At the DFT-r2SCAN level, V<sub>5</sub>Mn<sub>4</sub>Fe (P4/mmm) shows a states at the Fermi level per eV per atom of its element (V 3d) of 0.69, a states at the Fermi level per eV per atom of its element (Mn 3d) of 0.31 and a states at the Fermi level per eV per atom of its element (Fe 3d) of 0.24. According to DFT-r2SCAN, Rb2Li2SiO4 (P-1) has an elastic constant (C24) of -2.9 GPa, an elastic constant (C25) of -0.8 GPa, an elastic constant (C26) of -2.5 GPa, an elastic constant (C34) of 3.0 GPa, an elastic constant (C35) of 6.0 GPa and an elastic constant (C36) of -0.2 GPa. At the r2SCAN+rVV10 level, Rb<sub>4</sub>OCl (C2/c) shows a quadrupole coupling size (Cl) of 1.47 MHz and a highest NQR line (Cl) of 0.744 MHz. At the HSE06+D3(BJ) level, SnS<sub>2</sub> (R-3m) (under biaxial strain of +1.6% in the (0001) plane) shows a volume of 22.2 Å³ per atom. At the r2SCAN+rVV10 level, K<sub>3</sub>Cu<sub>2</sub>HgCl<sub>9</sub> (C2/m) shows a states at Fermi level with spin-orbit coupling of 0.16 per eV per atom. At the DFT-r2SCAN level, LaMg<sub>3</sub>Al<sub>2</sub> (Immm) shows a states at the Fermi level of 0.24 per eV per atom. According to r2SCAN+U, Li4NiRhO6 (C2) has a site moments (Ni) of -0.24 μB and a site moments (Rh) of 0.54 μB. At the r2SCAN + spin-orbit coupling level, Ba<sub>3</sub>Sb<sub>2</sub>O (Pbam) shows a r2SCAN gap with the coupling of 0.63 eV. According to Boltzmann equation in r2SCAN, Zn3Ta2O8 (C2/c) (temperature: 50, grain: 3) has a mean lattice thermal conductivity at 50 K by the Boltzmann equation in r2SCAN of 80.69 W/(m K), a lattice thermal conductivity in its worst direction at 50 K by the Boltzmann equation in r2SCAN of 72.21 W/(m K), a ratio of the best direction's lattice thermal conductivity to the worst's at 50 K by the Boltzmann equation in r2SCAN of 1.27, a mean width of the phonons, as a share of their frequency, at 50 K by the Boltzmann equation in r2SCAN of 0.08 %, a share of the lattice thermal conductivity that is tunnelling between modes at 50 K by the Boltzmann equation in r2SCAN of 0.03 % and a mean lattice thermal conductivity in grains of 3 nm at 50 K by the Boltzmann equation in r2SCAN of 0.441 W/(m K). At the DFT-r2SCAN level, Tb<sub>2</sub>CuGe<sub>4</sub>O<sub>12</sub> (P-1) (at T = 300 K) shows a lattice thermal conductivity within one 100 nm grain (a) of 2.8 W/(m K), a lattice thermal conductivity within one 100 nm grain (b) of 2.9 W/(m K) and a lattice thermal conductivity within one 100 nm grain (c) of 2.8 W/(m K). According to r2SCAN+rVV10, C4H12Br4PtS2 (P21/c) has an energy above hull of 0.0 meV/atom, a cohesive energy of 3.63 eV/atom, a density of 3.41 g/cm³ and a formation energy with spin-orbit coupling of -0.273 eV/atom. According to r2SCAN+rVV10 shifted to the HSE06 gap, Na<sub>2</sub>CaCeSe<sub>4</sub> (P2/m) has a computed onset above band gap of 0.40 eV, an onset of direct absorption at 10 per μm of 2.58 eV, a direct absorption at 589 nm of 0.51 per μm and an efficiency of an ideal solar cell 0.5 μm thick by direct absorption of 16.1 %. At the DFT-PBEsol level, Hf<sub>4</sub>RhIn (P4/mmm) (under biaxial strain of +1.2% in the (001) plane) shows a lowest optical phonon at the zone centre (negative if imaginary) of 57.20 cm⁻¹. According to DFT-r2SCAN, Ba2H3At (P-3m1) has a mean electron effective mass of 0.60 electron masses. At the r2SCAN+rVV10 level, Pm-3n Mo3Ge(100) on Fm-3m BaS(100) shows a shortest distance across of 2.44 Å and an interface dipole of 1.69 eV. According to DFT-r2SCAN, the (20-1) surface plane of Cu<sub>2</sub>HgSnTeS<sub>3</sub> (Cm) (HgS<sub>2</sub>-terminated, with Sn beneath and, on the other side, Cu<sub>2</sub>TeS-terminated, with Sn beneath) has a mean surface energy of 0.36 J/m² and a mean tensile surface stress averaged over directions of 0.8 N/m.